DFT results

PET-OMAD-S (machine-learned potential) gives rhombohedral Lu$_{5}$C (space group No. 166) (lattice fixed to that of Sc$_{5}$C) a lowest zone-center optical phonon frequency (negative if imaginary) of 26.86 cm⁻¹.

DFT (r2SCAN) predicts that Zr4Rh2N (space group Fd-3m) has a DOS at the Fermi level of 0.88 per eV per atom.

rSCAN gives orthorhombic Cu$_{2}$CdSnSe$_{2}$Te$_{2}$ (space group No. 42) a mean density of states in a window of roughly ±0.4 eV centred on E$_{F}$ of 0.114 states/eV per atom.

DFT (r2SCAN) predicts that orthorhombic Hf$_{2}$Co (space group No. 62) has a nearest-neighbour Hf–Co distance of 2.49 Å.

DFT (r2SCAN) predicts that orthorhombic ordered YGe$_{0.5}$Si$_{0.5}$ (space group No. 38) has a bare conduction-electron plasma energy E$_{p}$ of 3.78 eV, a lowest bare plasma energy over all polarisations of 1.94 eV, a ħω of the lowest plasmon of 15.03 eV, a solar absorptance of an opaque sample of 52 %, a visible light transmittance of a 10 nm film of 33 % and a hyperbolic bandwidth of 0.47 eV.

DFT (r2SCAN) gives orthorhombic Sr$_{3}$Sn$_{4}$ (space group No. 71) a DOS at E$_{F}$ with SOC of 0.42 per eV per atom.

DFT (r2SCAN) predicts that tetragonal BaMnRhAs$_{2}$ (space group No. 119) has an average volume of barium atoms by Bader partitioning of 26.4 Å^3, an average volume of manganese atoms by Bader partitioning of 12.6 Å^3, an average volume of rhodium atoms by Bader partitioning of 20.1 Å^3 and an average volume of arsenic atoms by Bader partitioning of 25.0 Å^3.

r²SCAN+rVV10 predicts that the (110) surface of RbAu (space group F-43m) has an E$_{vac}$ − E$_{VBM}$ of 5.0 eV.